Calculated properties

compound & symmetry & method & remark & formation energy per atom [eV atom⁻¹] & measured \\
\hline
ZnFeO(PO4) & Cc & r2SCAN+U & - & -2.1 & - \\
Rb3Tb3ZrS8 & R-3m & r2SCAN+rVV10 & - & -2.1 & - \\
AgPdO2 & Pmna & r2SCAN & - & -0.4 & - \\
antifluorite Rb2S & - & vdW-DF-cx & - & -1.1 & formation enthalpy -83.2 kcal/mol (298 K) \\
Cs2HfTe3 & C2/c & r2SCAN & - & -1.2 & - \\
KLiMg3O4 & Cm & HSE06 & - & -2.4 & - \\
ordered Hf1.5Ti0.5Pd & P4mm & LDA & doubtful: it includes the strain energy of another functional's geometry & -0.5 & - \\
double perovskite Sm2CoMnO6 & - & r2SCAN+U & - & -2.8 & - \\
AgHfF6 & Fm-3m & r2SCAN & - & -3.0 & - \\
CuHg2GaTe4 & I-4 & MACE-MPA-0 (machine-learned potential) & - & -0.2 & - \\
CsCuUTe4 & P21/m & r2SCAN+rVV10 & - & -0.8 & - \\
Ir2RhP3I5Cl & Cm & vdW-DF-cx & doubtful: it includes the strain energy of another functional's geometry & -0.5 & - \\
Mg8Zn2S8TeSe & Cm & r2SCAN & - & -1.4 & - \\
V4NbGe4 & I4/m & r2SCAN+SOC & - & 0.1 & - \\
SrLa2Se2F4 & I4/mmm & SevenNet-0+D3(BJ) (machine-learned potential) & - & -3.4 & - \\
C14H16CuF6N8O6S2 & P-1 & r2SCAN+rVV10 & - & -0.5 & - \\
HfCu3S4 & P-43m & optB88-vdW & doubtful: it includes the strain energy of another functional's geometry & -0.7 & - \\
BaAg9 & C2/m & PBEsol & - & 0.0 & - \\
BaMn2Ge4As3 & Amm2 & r2SCAN & - & -0.4 & - \\
Ti5Pt6Zn & Immm & r2SCAN & - & -0.9 & - \\
MnAu3Zn2 & P4/mmm & r2SCAN & - & -0.3 & - \\
SrCaPd2Al4 & Amm2 & r2SCAN & - & -0.7 & - \\
Y4FeIn & C2/c & r2SCAN & - & -0.2 & - \\
Co3Ge & Cmcm & r2SCAN & - & 0.0 & - \\